First-principles data

r²SCAN+rVV10 gives C18H7F5 in C2/c an electron density of states mass of 11 m_e, an effective density of conduction states at 300 K of 8.7e+20 per cm³, a distance to the next conduction band of 0.00 eV, a hole mass of 38 m_e, a hole density of states mass of 18 m_e and an effective density of valence states at 300 K of 2e+21 per cm³.